According to r²SCAN+rVV10, ZrSnSeS<sub>2</sub> (Pnma, No. 62) has a D<sub>calc</sub> of 4.72 g/cm^3, an energy relative to competing phases of 10 meV atom⁻¹ and an E<sub>coh</sub> of 4.90 eV/atom.
According to r²SCAN, CaAgInF<sub>6</sub> (P4<sub>2</sub>nm, No. 102) has a D<sub>calc</sub> of 4.39 g/cm^3.
At the r²SCAN level, bcc Sn (Im-3m, No. 229) (remark: elastically unstable) shows a D<sub>calc</sub> of 7.35 g/cm^3. In experiments on Sn (phase not stated), the density is 7.3 g/cm³ (293 K, higher of two allotrope values).
According to GGA-PBEsol, Sc<sub>2</sub>B<sub>2</sub>N (R-3m, No. 166) has a D<sub>calc</sub> of 4.03 g/cm^3, an energy relative to competing phases of 32 meV atom⁻¹ and a N(E<sub>F</sub>) of 0.26 per eV per atom.